Cd4ZnS5 [R3m]; r2SCAN; elastic constant (C11) 91.1 GPa; elastic constant (C12) 48.0 GPa; elastic constant (C13) 45.1 GPa; elastic constant (C33) 108 GPa; elastic constant (C44) 15.8 GPa; elastic constant (C14) -7.8 GPa
Sc2NiRh [P4/mmm]; r2SCAN; elastic constant (C11) 206 GPa; elastic constant (C12) 91.8 GPa; elastic constant (C13) 96.9 GPa; elastic constant (C33) 208 GPa; elastic constant (C44) 53.7 GPa; elastic constant (C66) 29.4 GPa
tetragonal Al9Ir2Y [I4_1/amd, tetragonal]; r2SCAN; elastic constant (C11) 208 GPa; elastic constant (C12) 79.4 GPa; elastic constant (C13) 89.8 GPa; elastic constant (C33) 209 GPa; elastic constant (C44) 45.2 GPa; elastic constant (C66) 56.2 GPa
La3Ga8 [Immm]; r2SCAN; elastic constant (C44) 54.0 GPa; elastic constant (C55) 58.1 GPa; elastic constant (C66) 53.8 GPa
orthorhombic AlGaCuIr [Cmme, orthorhombic]; r2SCAN; elastic constant (C11) 349 GPa; elastic constant (C12) 122 GPa; elastic constant (C13) 133 GPa; elastic constant (C22) 339 GPa; elastic constant (C23) 112 GPa; elastic constant (C33) 308 GPa
monoclinic Al3LaCaO7 [P2_1, monoclinic]; r2SCAN; elastic constant (C46) 3.5 GPa
orthorhombic ZnRh3Y4 [Pmmm, orthorhombic]; r2SCAN; elastic constant (C11) 157 GPa; elastic constant (C12) 74.7 GPa; elastic constant (C13) 78.4 GPa; elastic constant (C22) 147 GPa; elastic constant (C23) 71.8 GPa; elastic constant (C33) 155 GPa
MAX-phase InZr2N; r2SCAN; elastic constant (C11) 256 GPa; elastic constant (C12) 72.7 GPa; elastic constant (C13) 97.9 GPa; elastic constant (C33) 236 GPa; elastic constant (C44) 91.2 GPa
Y5Rh2In4 [Pbam]; r2SCAN; elastic constant (C44) 42.4 GPa; elastic constant (C55) 50.6 GPa; elastic constant (C66) 37.9 GPa
triclinic C13H7Cl3O2 [P-1, triclinic]; r2SCAN+rVV10; elastic constant (C44) 8.2 GPa; elastic constant (C55) 6.1 GPa; elastic constant (C66) 4.1 GPa; elastic constant (C14) 3.3 GPa; elastic constant (C15) -2.2 GPa; elastic constant (C16) -1.2 GPa
tetragonal Al4Zn3PdLa2 [P-4m2, tetragonal]; r2SCAN; elastic constant (C11) 145 GPa; elastic constant (C12) 35.0 GPa; elastic constant (C13) 65.9 GPa; elastic constant (C33) 124 GPa; elastic constant (C44) 52.4 GPa; elastic constant (C66) 44.3 GPa
orthorhombic Tl5Nd3 [Cmcm, orthorhombic]; r2SCAN; elastic constant (C11) 90.2 GPa; elastic constant (C12) 45.2 GPa; elastic constant (C13) 43.5 GPa; elastic constant (C22) 92.1 GPa; elastic constant (C23) 33.5 GPa; elastic constant (C33) 94.0 GPa
cubic Mn2Ta [Fd-3m, cubic]; r2SCAN; elastic constant (C11) 267 GPa; elastic constant (C12) 72.6 GPa; elastic constant (C44) 105 GPa
triclinic TiMn7Ca7SrO23 [P1, triclinic]; r2SCAN+U; elastic constant (C11) 282 GPa; elastic constant (C12) 121 GPa; elastic constant (C13) 116 GPa; elastic constant (C22) 281 GPa; elastic constant (C23) 121 GPa; elastic constant (C33) 244 GPa
tetragonal AlGaZnTe4 [I-4, tetragonal]; r2SCAN+rVV10; elastic constant (C16) 0.4 GPa
C10H14CdN4O4 [P-1]; r2SCAN+rVV10; elastic constant (C24) -0.3 GPa; elastic constant (C25) 2.0 GPa; elastic constant (C26) 4.7 GPa; elastic constant (C34) 3.1 GPa; elastic constant (C35) -2.0 GPa; elastic constant (C36) -1.7 GPa
orthorhombic TiSc5 [Cmmm, orthorhombic]; r2SCAN; elastic constant (C44) 43.9 GPa; elastic constant (C55) 41.4 GPa; elastic constant (C66) 46.5 GPa
triclinic TeSeF [P-1, triclinic]; r2SCAN+rVV10; elastic constant (C45) -2.2 GPa; elastic constant (C46) -1.0 GPa; elastic constant (C56) -3.7 GPa
monoclinic Ti6Ba2O11N2 [Cm, monoclinic]; r2SCAN; elastic constant (C44) 87.4 GPa; elastic constant (C55) 52.4 GPa; elastic constant (C66) 84.4 GPa; elastic constant (C15) 5.8 GPa; elastic constant (C25) 2.7 GPa; elastic constant (C35) 13.0 GPa
rhombohedral Ru3MoY2 [R-3m, rhombohedral]; r2SCAN; elastic constant (C11) 236 GPa; elastic constant (C12) 127 GPa; elastic constant (C13) 121 GPa; elastic constant (C33) 281 GPa; elastic constant (C44) 33.5 GPa; elastic constant (C14) 6.2 GPa
tetragonal ZnIrTi4 [P4/mmm, tetragonal]; r2SCAN; elastic constant (C11) 264 GPa; elastic constant (C12) 91.3 GPa; elastic constant (C13) 123 GPa; elastic constant (C33) 172 GPa; elastic constant (C44) 120 GPa; elastic constant (C66) 80.6 GPa
hexagonal In3Au2RhY3 [P-62m, hexagonal]; r2SCAN; elastic constant (C11) 152 GPa; elastic constant (C12) 69.6 GPa; elastic constant (C13) 81.2 GPa; elastic constant (C33) 116 GPa; elastic constant (C44) 58.3 GPa
La6CoGe2S14 [P3]; r2SCAN; elastic constant (C11) 104 GPa; elastic constant (C12) 42.1 GPa; elastic constant (C13) 46.2 GPa; elastic constant (C33) 93.5 GPa; elastic constant (C44) 36.8 GPa; elastic constant (C14) -2.4 GPa
monoclinic Al2CaSiO6 [Cc, monoclinic]; r2SCAN; elastic constant (C44) 109 GPa; elastic constant (C55) 74.4 GPa; elastic constant (C66) 93.2 GPa; elastic constant (C15) 24.3 GPa; elastic constant (C25) 16.0 GPa; elastic constant (C35) -3.5 GPa
orthorhombic Pd3TaTi4 [Pmmm, orthorhombic]; r2SCAN; elastic constant (C44) 62.6 GPa; elastic constant (C55) 49.3 GPa; elastic constant (C66) 77.6 GPa
CsReO4 [Pnma]; r2SCAN; elastic constant (C44) 6.3 GPa; elastic constant (C55) 9.4 GPa; elastic constant (C66) 7.3 GPa
rhombohedral Sc8C3OSe3 [R-3m, rhombohedral]; r2SCAN; elastic constant (C11) 228 GPa; elastic constant (C12) 65.3 GPa; elastic constant (C13) 62.8 GPa; elastic constant (C33) 202 GPa; elastic constant (C44) 86.4 GPa; elastic constant (C14) -16.7 GPa
NiPd6Ga2 [Fmmm]; r2SCAN; elastic constant (C11) 233 GPa; elastic constant (C12) 158 GPa; elastic constant (C13) 118 GPa; elastic constant (C22) 207 GPa; elastic constant (C23) 150 GPa; elastic constant (C33) 233 GPa
CuCo11O16 [P2/m]; r2SCAN+U; elastic constant (C44) 109 GPa; elastic constant (C55) 110 GPa; elastic constant (C66) 58.9 GPa; elastic constant (C15) 1.0 GPa; elastic constant (C25) -1.9 GPa; elastic constant (C35) 3.9 GPa
La5Te6 [C2/m]; r2SCAN+rVV10; elastic constant (C44) 39.0 GPa; elastic constant (C55) 39.8 GPa; elastic constant (C66) 25.8 GPa; elastic constant (C15) -20.5 GPa; elastic constant (C25) 17.9 GPa; elastic constant (C35) -1.1 GPa
monoclinic Ba2GeO4 [P2_1/c, monoclinic]; r2SCAN; elastic constant (C11) 101 GPa; elastic constant (C12) 42.1 GPa; elastic constant (C13) 45.6 GPa; elastic constant (C22) 151 GPa; elastic constant (C23) 48.0 GPa; elastic constant (C33) 117 GPa
orthorhombic CoY3B7 [Cmcm, orthorhombic]; r2SCAN; elastic constant (C11) 297 GPa; elastic constant (C12) 71.2 GPa; elastic constant (C13) 72.7 GPa; elastic constant (C22) 326 GPa; elastic constant (C23) 72.1 GPa; elastic constant (C33) 379 GPa